tetragonal Fe2RuIn3 in P4/mmm | r²SCAN (remark: doubtful) | unit cell volume (6 atoms): 99.14 Å³
monoclinic TlUO3Cl in P21/m | r²SCAN | unit cell volume: 249.8 Å³ | number of atoms in the cell: 12
YFe3 in R-3m | r²SCAN | unit-cell volume (hexagonal axes, Z = 9): 568.1 Å³
orthorhombic PtGe2Se3 in Immm | GGA-PBEsol | unit-cell volume (12 atoms): 236.0 Å³
GaAlBi2 in P3m1 | SevenNet-l3i5 (machine-learned potential) | unit cell volume: 133.8 Å³ | number of formula units Z: 1 | volume per atom: 33.45 Å³
ZnNb2B6 in P6/mmm | LDA | unit cell volume (9 atoms): 78.95 Å³
tetragonal Mg5Al2Te8 in I-4m2 | HSE | volume of the conventional unit cell (30 atoms): 995.1 Å³
monoclinic In4TiO8 in C2/m | HSE | unit-cell volume (26 atoms): 362.2 Å³ | volume per atom: 13.93 Å³
SrCo2B2O6 in I-42m | PBE+U | volume of the unit cell (44 atoms): 578.6 Å³ | volume per atom: 13.15 Å³
cubic PtAg3 in Pm-3m | PET-OMat-S (machine-learned potential) | cell volume V: 68.12 Å³ | number of formula units Z: 1
AlCl3 in Pm-3m | vdW-DF-cx | volume of the conventional unit cell: 101.4 Å³ | number of atoms in the cell: 4
cubic FeCo3 in Pm-3m | WC | conventional cell volume (4 atoms): 42.98 Å³ | volume per atom: 10.74 Å³